First-principles data

- AgCd2AlTe4 (I-42m, no. 121), temperature: 300, carriers: electrons, doping: 19: DFT-r2SCAN electron mobility μe at 300 K along the second-highest-mobility axis (AMSET) 487 cm²/Vs, ratio of POP to total scattering rate for electrons in the pristine crystal at T = 300 K 97 %, polar optical phonon scattering rate of electrons in the pure crystal at 300 K 27.8 per ps, μn from AMSET at 300 K and 10¹⁹ electrons/cm³ 470 cm²/Vs, electrical conductivity at an electron concentration of 10¹⁹ cm⁻³ and 300 K (AMSET) 753 S/cm, peak n-type thermoelectric power factor S²σ at 300 K along the most favorable axis, from AMSET 6.6 μW/(cm K²)